Simulation summary

r2SCAN meta-GGA run on Ni3PtSi4 (P21/m, no. 11) finished: shear modulus = 92 GPa, Young's modulus = 236 GPa
SevenNet-0 (machine-learned potential) run on Ti2Ru3IrCo2 (Pmm2, no. 25) (remark: doubtful: it relaxed to a cell whose proportions differ from the given one's by over 8%; without LO-TO splitting) finished: maximum zone-center phonon frequency (no LO-TO splitting) = 244 cm⁻¹